Simulation summary

At the r²SCAN+rVV10 level, the ZrC(100)/ML PtS2 junction shows a work per unit area to rigidly separate the interface of 0.725 J/m2, a sheet-to-surface distance of 2.84 Å, a work function Φ of the contact of 4.00 eV and a ΔE_vac on adding the sheet of 0.884 eV.
At the r2SCAN meta-GGA level, Sc2P3N7 (space group No. 113) shows a low-frequency dielectric constant of 14.2.
At the r2SCAN meta-GGA level, delta-LaB3O6 shows an E(VB) − E(VB−1) of 0.00 eV.
At the rVV10 level, orthorhombic GeTe ((001) biaxial strain, ε = +2%) shows a frequency of the lowest Γ-point optical mode (negative values denote imaginary frequencies) of 21.50 cm-1.
According to GGA-PBEsol, ZrNi2Si2 (space group No. 139) (-2.25% biaxial strain in (110), no Poisson relaxation) has a frequency of the lowest Γ-point optical mode (negative values denote imaginary frequencies) of 179.1 cm-1.
According to r2SCAN meta-GGA, Fe3Pt (space group Fm-3m) has an E_form of -0.18 eV/atom.
At the r²SCAN+rVV10 level, ordered Sr0.5Ca0.5PbBr4 (space group No. 10) shows a mh at 13° to the (001) plane normal of 0.73 m0, a hole effective mass at 13° from the a axis of 1.8 m0 and an effective hole mass parallel to b of 5.7 m0.
At the Boltzmann equation in PET-MAD, on a structure that the potential relaxed and DFT didn't level, CaBe2As2 (space group No. 164) (temperature: 300, grain: 50) shows an average lattice thermal conductivity at 300 K for a grain size of 50 nm (BTE, machine-learning potential) of 11.90 W/m-K.
According to r²SCAN+rVV10, RbTl2ZnBr5 (space group I4/mcm) has an average volume of rubidium atoms by Bader partitioning of 28.3 Å³, an average volume of thallium atoms by Bader partitioning of 29.8 Å³, an average volume of zinc atoms by Bader partitioning of 13.4 Å³ and an average volume of bromine atoms by Bader partitioning of 36.5 Å³.
According to r²SCAN shifted to the HSE06 gap, Ru2O5 (space group C2/m) has a calculated absorption onset relative to the band gap of 0.31 eV, a direct absorption edge (α = 10 μm⁻¹) of 2.03 eV, a coefficient of direct absorption for 589 nm light of 16 per μm and an ideal solar cell efficiency for a 0.5 μm thick absorber with direct absorption only of 18.4 %.
According to r2SCAN meta-GGA, Mg5Rh2 (10-11) (space group No. 194) (top layer Mg, then Mg and 2 Rh and, on the other side, top layer Mg, then 2 Rh) has an average surface energy of the two slab faces of 1.17 J/m2 and an azimuthally averaged mean surface stress (tensile > 0) of 0.5 N/m.
According to r2SCAN meta-GGA, K3Pt2O4 (space group Cmcm) has an elastic stiffness constant C44 of 9.9 GPa, an elastic stiffness constant C55 of 26.0 GPa and an elastic stiffness constant C66 of 10.5 GPa.
At the MACE-MPA-0 (machine-learned potential) level, LaAg2Zn (space group No. 166) shows an atomic volume of 23.0 Å^3/atom.
According to r²SCAN+rVV10, Sc4RhCo2Hg (space group No. 166) has an electronic density of states near the Fermi level (within about 0.2 eV) of 0.659 states/eV per atom, a spin polarization around the Fermi energy of -10.15 % and a largest local magnetic moment (spin contribution) of 1.618 Bohr magnetons.
According to r²SCAN+D3(BJ), RuN3O3I (space group No. 186) (remark: doubtful) has a harmonic average of the effective mass of holes over crystal directions of 3.461 m0.
At the GGA-PBEsol level, Al2B3N4Sb (space group Imm2) shows a calculated energy gap of 0.00 eV.
According to r²SCAN with HSE06 band edges, V on Al's site in NaAlSiO4 (space group Pca21) (site 4a at 0.22 0.55 -0.0) has an unpaired electron count at charge +2 of 0.00, an unpaired electron count at charge +1 of 1, an unpaired electron count at charge 0 of 2 and an unpaired electron count at charge -1 of 3.
According to r2SCAN meta-GGA, SnP2O6 (space group No. 148) has a modulus of rigidity (G) of 50 GPa and a Young's modulus of elasticity of 117 GPa.
At the r2SCAN meta-GGA level, K2BeSi4O10 (space group No. 14) shows an E_form of -2.91 eV/atom.
At the r2SCAN meta-GGA level, a neutral O vacancy in CaLaCoNbO6 (space group Pc) (O-rich) shows a formation energy of 5.79 eV.
At the r2SCAN meta-GGA level, Te incorporated on the Se sublattice (Te_Se) (3-fold site) in Mo4GaSe8 (space group No. 119) (1 out of 16) shows a mean dopant-site bond length (CN = 3) of 2.612 Å.
At the r2SCAN meta-GGA level, Y2TaPt9 (space group P4/mmm) shows an electronic density of states near the Fermi level (within about 0.4 eV) of 0.357 states/eV per atom.
According to r2SCAN meta-GGA, BaHfGe2O7 (space group No. 5) (at T = 300 K) has a κL of 4.2 W/m-K, an isotopically pure lattice thermal conductivity of 4.2 W/m-K, a κL at 100 nm grain size of 3.0 W/m-K, a lattice thermal diffusivity αL of 1.9 mm²/s, a constant-volume volumetric heat capacity ρc_v of 2.18 MJ/(m³ K) and an anharmonic linewidth/frequency (heat-capacity-weighted, %) of 2.0.
At the r²SCAN+U+rVV10 level, Rb3TlMn2Cl9 (space group P-3m1) shows a Tl spin moment magnitude (with SOC) of 0.20 Bohr magnetons and a Mn spin moment magnitude (with SOC) of 4.36 Bohr magnetons.
At the G0W0+BSE level, SbN9 (space group R-3) (at 2 GPa) shows an exciton binding energy (lowest direct state) of 0.967 eV, a reflectivity at 589 nm of 11.60 % and a RI at 589 nm of 2.033.
At the r²SCAN+SOC level, holes in Ba2YCu5S6 (space group C2/m) (remark: The undoped crystal's own electrons and holes change the coefficient by 10 μV/K or more up to 10¹⁸ per cm³ at 900 K, and the second set's often at heavier doping and lower temperature too. Those values hang on the gap, and on giving electrons and holes the same relaxation time. r2SCAN usually makes a gap too narrow. HSE06 gives these bands a gap of 1.83 eV) shows a Seebeck coefficient at 300 K and a carrier concentration of 1e+18 cm⁻³ of 520 μV/K, a Seebeck coefficient at 300 K and a carrier concentration of 1e+19 cm⁻³ of 324 μV/K, a Seebeck coefficient at 300 K and a carrier concentration of 1e+20 cm⁻³ of 148 μV/K and a Seebeck coefficient at 300 K and a carrier concentration of 1e+21 cm⁻³ of 52 μV/K.
According to r2SCAN meta-GGA, α-Cu3(AsO4)2 (space group No. 14) has an elastic stiffness constant C44 of 54.7 GPa, an elastic stiffness constant C55 of 64.4 GPa, an elastic stiffness constant C66 of 47.7 GPa, an elastic stiffness constant C15 of 11.3 GPa, an elastic stiffness constant C25 of 9.8 GPa and an elastic stiffness constant C35 of 10.7 GPa.
According to r2SCAN meta-GGA, FrPd2F5 (space group No. 74) has an E above hull of 0.0 meV/atom, a crystal density of 6.23 g/cm3 and a formation enthalpy with spin-orbit coupling of -1.858 eV/atom.
According to r2SCAN meta-GGA, Rh2IrGa8 (space group No. 12) has a Fermi-level density of states g(EF) in the presence of SOC of 0.31 per eV per atom.
According to r2SCAN meta-GGA, Ni5Si3 (space group C2/c) has an imaginary dielectric function ε2 (interband only) at 0.5 eV of 76, an imaginary dielectric function ε2 (interband only) at 0.75 eV of 52, an imaginary dielectric function ε2 (interband only) at 1 eV of 38, an imaginary dielectric function ε2 (interband only) at 1.25 eV of 25, an imaginary dielectric function ε2 (interband only) at 1.5 eV of 21 and an imaginary dielectric function ε2 (interband only) at 2 eV of 14.
At the r²SCAN+rVV10 level, Sr2ZnBiP (space group P21/m) (at 600 K) shows a 100 × F_cubic/F_harmonic at classical thermal displacements of 30, a percentage contribution of four-phonon processes to the scattering of heat-carrying phonons of 16 and a percentage of lattice thermal conductivity from wave-like tunnelling of 12.
According to r²SCAN+rVV10, the Sc(0001)/ML α-In2Se3 (octahedral In down) junction (remark: the sheet didn't stay whole) has a work per unit area to rigidly separate the interface of 7.192 J/m2, a sheet-to-surface distance of 1.285 Å, a work function Φ of the contact of 3.564 eV and a ΔE_vac on adding the sheet of 0.620 eV.